Computed values

rhombohedral Ti3NbCu3 (R3m)
functional: r2SCAN
conventional cell volume (hexagonal axes, Z = 3): 319.7 Å³

PbFCl-type NdSF
functional: PET-OMat-S+D3(BJ) (machine-learned potential)
unit cell volume (6 atoms): 106.3 Å³

cubic HfRu3B (Pm-3m)
functional: PBE
unit cell volume: 69.65 Å³
number of formula units Z: 1

orthorhombic Rb2Cu2Ti2P3N (Fmm2)
functional: PBEsol
volume of the unit cell: 887.8 Å³
number of atoms in the cell: 40
volume per atom: 22.19 Å³